* MgGaAlO4 (space group P4122): r²SCAN conventional cell volume 269.9 Å³, number of atoms in the cell 28, volume per atom 9.640 Å³
* Tl2Co(H2P2O7)2·2H2O (space group P-1): r2SCAN+U unit cell volume (31 atoms) 371.1 Å³, volume per atom 11.97 Å³
* Zr6Ta2NbC2N7 (space group R-3m): r²SCAN cell volume V (hexagonal axes) 630.7 Å³, number of formula units Z 3
* Ir2 Ni1 Ta1 (space group P4/mmm): HSE12s unit cell volume 55.22 Å³, number of formula units Z 1
* Cl6 Rb2 Si1 (space group Fm$\bar{3}$m): r2SCAN+rVV10 volume of the unit cell (Z = 4) 922.0 Å³, volume per atom 25.61 Å³
* Au2 Ca1 Mg1 (space group P4/mmm): HSE03 volume of the unit cell (Z = 1) 83.97 Å³, volume per atom 20.99 Å³
* Hg3 Mg5 (space group P6$_3$/mcm): PET-MAD-S 1.6 (machine-learned potential) unit cell volume 343.0 Å³, number of atoms in the cell 16
* Al4 As3 N2 Sb1 (space group I$\bar{4}$m2): PET-MAD-S 1.6 (machine-learned potential) volume of the conventional unit cell (Z = 2) 357.4 Å³
* Al1 Pd1 Rh1 Zr1 (space group I$\bar{4}$m2): r²SCAN unit cell volume 127.8 Å³, number of formula units Z 2
* Zn6S5Se (space group P31m): HSE06 cell volume (12 atoms) 245.8 Å³, volume per atom 20.48 Å³
* AgCuSn2S4 (space group Fmm2): r²SCAN volume of the unit cell 730.2 Å³, number of atoms in the cell 32
* Al2 In1 Lu1 O6 (space group P$\bar{3}$m1): HSE06 volume of the conventional unit cell (10 atoms) 110.7 Å³, volume per atom 11.07 Å³
* Cl10 Ga20 O34 Sr9 (space group P$\bar{3}$): r2SCANh unit cell volume (Z = 1) 1092 Å³
* Hf1 O5 W2 (space group Cmcm): r2SCAN+U cell volume V (Z = 4) 436.8 Å³
* As1 Ba1 Pd3 (space group Imma): r²SCAN cell volume V (20 atoms) 436.0 Å³
* Cl2 F6 Ti1 V1 (space group Fm$\bar{3}$m): PET-OMat-S (machine-learned potential) volume of the unit cell 536.2 Å³, number of formula units Z 4
* o'-P2O5 (space group Pnma): r²SCAN unit cell volume 327.3 Å³, number of formula units Z 4
* B2 Ca1 Co2 (space group I4/mmm): r²SCAN unit cell volume (10 atoms) 123.7 Å³, volume per atom 12.37 Å³
* Cu2InS3 (space group Fdd2): r²SCAN cell volume V 1901 Å³, number of formula units Z 16
* quicklime (space group P6$_3$/mmc): rigid-ion Morse (force field) volume of the unit cell (Z = 2) 67.04 Å³
* Ga2 Ge1 N4 Zn1 (space group I$\bar{4}$2m): N12 unit cell volume 179.4 Å³, number of atoms in the cell 16, volume per atom 11.21 Å³
* ZrVPb (space group I4/mmm): r²SCAN cell volume 244.6 Å³, number of atoms in the cell 12
* BaMnAs (space group P4/nmm): r²SCAN cell volume V 180.3 Å³, number of atoms in the cell 6
* Sc4Co3Ga (space group P4/mmm): PBEsol volume of the unit cell (8 atoms) 123.8 Å³, volume per atom 15.47 Å³
* Hf3Au4Sn4 (space group I-42m): r²SCAN unit cell volume 527.6 Å³, number of formula units Z 2
* Fe3MnPt3Ni (space group P2/m): MACE-MPA-0 (machine-learned potential) unit cell volume 109.5 Å³, number of atoms in the cell 8, volume per atom 13.69 Å³
* TlNiGaF6 (space group P312): HSE06 unit cell volume 148.2 Å³, number of atoms in the cell 9
* iron(II) oxide (space group Immm): r2SCAN+U+rVV10 volume of the conventional unit cell 40.44 Å³, number of atoms in the cell 4, volume per atom 10.11 Å³
* La1 Mo6 S4 Se4 (space group P1): r2SCAN+rVV10 cell volume (15 atoms) 296.4 Å³, volume per atom 19.76 Å³
* C$_{20}$H$_{36}$N$_6$NiS$_2$ (space group P$\bar{1}$): r2SCAN+rVV10 conventional cell volume (Z = 1) 543.4 Å³
* CsCrI3 (space group C2/c): r2SCAN+rVV10 conventional cell volume (20 atoms) 775.2 Å³
* KMgP (space group P4/nmm): LDA volume of the unit cell (6 atoms) 140.2 Å³, volume per atom 23.37 Å³